DFT results

Cl₆LiNaNb in P3̄1c, No. 163 / r2SCAN+rVV10 / magnetisation: 0.056 T
TlPbUCl6 in P-31c / r2SCAN+U / magnetisation: 0.11 T
F₄GaV in C2/c, No. 15 / r2SCAN+U / magnetisation: 0.28 T
Ni₁₆Si₇V₆ G-phase / r²SCAN / magnetisation: 0.12 T / spin polarisation at Fermi level: -4 %
Fe5Ge3 in C2/c / r²SCAN / magnetisation: 1.37 T / spin polarisation at Fermi level: -37 % [experiment: Fe5Ge3 (B8_2, P63/mmc): saturation moment per atom = 1 μB (0 K)]
Fe₂Rh₃Sr in P6/mmm, No. 191 / r²SCAN / magnetisation: 0.90 T / spin polarisation at Fermi level: 21 %
CaNiSiO4·H2O in Cc / r2SCAN+U / magnetisation: 0.22 T
SrCu3Mn4O12 in Im-3 / r2SCAN+U / magnetisation: 0.55 T / spin polarisation at Fermi level: -9 %
EuNpP₂ in R3̄m, No. 166 / r²SCAN / magnetisation: 1.18 T / spin polarisation at Fermi level: 100 %
Ca8Ag2Si in Cm / r²SCAN / magnetisation: 0.013 T / spin polarisation at Fermi level: 45 %
AgCd₂F₉K₃ in P3̄m1, No. 164 / r²SCAN / magnetisation: 0.047 T / spin polarisation at Fermi level: -100 %
LaSc₃ in Imm2, No. 44 / r²SCAN / magnetisation: 0.066 T / spin polarisation at Fermi level: 20 %
AlCr₂Mn in P4mm, No. 99 / r²SCAN / magnetisation: 0.66 T / spin polarisation at Fermi level: -53 %
MgFeCo in Imma / r²SCAN / magnetisation: 1.17 T / spin polarisation at Fermi level: -45 %
RbYVCl6 in P-31c / r2SCAN+U+rVV10 / magnetisation: 0.13 T
P₂V₃ in P4/m, No. 83 / r²SCAN / magnetisation: 0.17 T / spin polarisation at Fermi level: 38 %